Crystal  Symmetry  Functional  Result
Ti2Y2O5S2  I4/mmm  r2SCAN+rVV10  unit cell volume 323.8 Å³; number of atoms in the cell 22
ZrScMgN3  P3m1  DFT (r2SCAN)  unit cell volume (6 atoms) 69.00 Å³